Computed values

Crystal & Symmetry & Method & Remark & Result \\
\hline
Sr$_{2}$Bi$_{2}$O$_{2}$Se$_{3}$ & C2/m, monoclinic & HSE06+SOC & - & Seebeck coefficient S of the undoped material at 600 K 125 uV/K; Seebeck coefficient S of the undoped material at 900 K 133 uV/K \\
Bi2SnSe4 & R-3m & HSE06+SOC & - & Seebeck coefficient S of the undoped material at 300 K -63 uV/K; Seebeck coefficient S of the undoped material at 600 K 9 uV/K; Seebeck coefficient S of the undoped material at 900 K 28 uV/K \\
TaTe$_{4}$ (tantalum tetratelluride) & P4/mcc, tetragonal & HSE06+SOC & - & Seebeck coefficient S of the undoped material at 300 K -4 uV/K; Seebeck coefficient S of the undoped material at 600 K -8 uV/K; Seebeck coefficient S of the undoped material at 900 K -11 uV/K \\
YAsS & Pnma, orthorhombic & r2SCAN+SOC & The undoped crystal's own electrons and holes change the coefficient by 10 μV/K or more up to 10¹⁹ per cm³ at 300 K, up to 10¹⁹ at 600 K and up to 10²⁰ at 900 K, and the second set's often at heavier doping and lower temperature too. Those values, of which some even have their sign reversed, hang on the gap, and on giving electrons and holes the same relaxation time. r2SCAN usually makes a gap too narrow & Seebeck coefficient S of the undoped material at 300 K -79 uV/K; Seebeck coefficient S of the undoped material at 600 K -69 uV/K; Seebeck coefficient S of the undoped material at 900 K -69 uV/K \\